| formula | symmetry | system | functional | remark | highest-frequency Γ mode without LO–TO splitting [cm⁻¹] |
|---|---|---|---|---|---|
| Y₂CuAgSn | Amm2 | pressure: 4 GPa | r2SCAN | without LO-TO splitting | 202 |
| La₃YBi₄ | Cmmm | shear strain of +2.25% between the [100] and [001] directions | HSE06 | without LO-TO splitting | 151 |